First-principles data

Q: What does DFT-r2SCAN give for Sc at infinite dilution in L10 MnIr (space group #123) (remark: it replaces Mn)?
A: The E_sol at the solubility limit is 0.95 eV and the solute relaxation volume is 7.2 Å³ per solute atom.